Simulation summary

formula	space group	system	method	remark	N_unpaired (excluding 4f, q = +1)	N_unpaired (excluding 4f, q = 0)
Ca4NiO6	R-3c	Nd on Ca's site, site 18e at 0.37 0 0.25	r2SCAN with HSE06 band edges	further charges may be stable	0.00	1